Simulation summary

Crystal  Symmetry  System  Theory  Result
(10-11) copper(II) hydrogen phosphate surface  R-3, no. 148  Cu termination above HO4  DFT-r2SCAN  empty surface states below conduction bottom 0.29 eV; tensile surface stress averaged over directions 0.2 N/m
SrIn2SnO6  R3, no. 146  -  DFT-r2SCAN  formation energy -2.09 eV per atom
LiAcUO5  C2/c, no. 15  -  r2SCAN shifted to the HSE06 gap  refractive index at long wavelengths 1.98; electronic permittivity 3.91; refractive index at 589 nm 2.02; birefringence at long wavelengths 0.130; birefringence at 589 nm 0.135; Abbe number 31
MoRu2Al  P4/mmm  (110) surface, 4.2 Å film  DFT-HSE06  density of states within about 0.2 eV of the Fermi level 0.580 states/eV per atom
Ni2CoGa  F-43m, no. 216  -  WC  density of states within about 0.2 eV of the Fermi level 1.470 states/eV per atom; mean Fermi velocity 1.720 10⁵ m/s; spin polarisation near the Fermi level -64.83 %; largest spin moment on one atom 1.126 μB
PrPd2In  Fm-3m, no. 225  -  PBEsol+DMFT  largest lasting moment of a d shell in the paramagnet 0.016 μB; largest instantaneous moment of a d shell 0.733 μB; mass enhancement of the quasiparticles 1.011
Sr2LaBiO6  R-3  holes  r2SCAN+SOC  Seebeck coefficient at 300 K (doping 1e+18 per cm³) 736 μV/K; Seebeck coefficient at 300 K (doping 1e+19 per cm³) 538 μV/K; Seebeck coefficient at 300 K (doping 1e+20 per cm³) 345 μV/K; Seebeck coefficient at 300 K (doping 1e+21 per cm³) 176 μV/K
ordered Sn0.2Ge0.8Se  Immm, no. 71  -  DFT-r2SCAN  lattice constant a 4.021 Å; lattice constant b 5.711 Å; lattice constant c 20.22 Å; density 5.749 g/cm³; mean distance to the nearest neighbour 2.788 Å
hollandite-type BaRu6O12  -  -  DFT-r2SCAN  elastic constant (C11) 193 GPa; elastic constant (C12) 122 GPa; elastic constant (C13) 99.8 GPa; elastic constant (C33) 361 GPa; elastic constant (C44) 60.9 GPa; elastic constant (C66) 38.4 GPa
rock salt barium monoxide  -  shear strain of +3% between the [001] and [110] directions  DFT-HSE06  mean distance to the nearest neighbour 2.764 Å; shortest distance from O to its first shell of neighbours 2.764 Å; longest distance from O to its first shell of neighbours 2.765 Å
tetragonal Si3Ge(112) [diamond structure (110)]/orthorhombic CaZrO3(100) heterostructure  -  -  r2SCAN+rVV10 with HSE06 band edges  valence offset (film less substrate) 3.91 eV; conduction offset (film less substrate) -0.896 eV
Sr3Au2Sn2Pb2  Cm, no. 8  -  rVV10  density of states within about 0.4 eV of the Fermi level 0.405 states/eV per atom
AuSb2S2  P21/m  -  r2SCAN+rVV10  mean Bader basin volume (Au) 28.8 Å³; mean Bader basin volume (Sb) 22.7 Å³; mean Bader basin volume (S) 27.2 Å³
juangodoyite Na2Cu(CO3)2  -  -  r2SCAN+U  gain of a spin spiral over the lowest collinear order 0.0 meV per magnetic atom; angle from collinear of the spiral's nearest spins that turn 0.00 °; twist of the spin spiral 0 ° per nm
MgZnGeS4  I-4, no. 82  -  DFT-HSE06  theoretical smallest direct gap 3.602 eV; hole mass (harmonic mean over directions) 0.646 m_e
Ta6W5Mo  Immm, no. 71  -  DFT-PBEsol  density of states within about 0.4 eV of the Fermi level 0.732 states/eV per atom; shear modulus (Hill average) 79.24 GPa; Young's modulus (Hill average) 215.8 GPa; Poisson's ratio (Hill average) 0.362; longitudinal speed of sound in a polycrystal 4.552 km/s; transverse speed of sound in a polycrystal 2.119 km/s